[r2SCAN+rVV10] C₁₃H₁₄N₄O₃S (P1̄, no. 2): average volume per atom = 9.6 Å3/atom